GdOs₂CP (Cmcm) by r²SCAN -> electric field gradient Vzz at Gd 6.97 ×10²¹ V/m², EFG asymmetry parameter η at the Gd site 0.02, absolute value of eQV_zz/h at the gadolinium nucleus 214 MHz, max. NQR freq. (Gd) 107 MHz, electric field gradient Vzz at C -3.51 ×10²¹ V/m², EFG asymmetry parameter η at the C site 0.28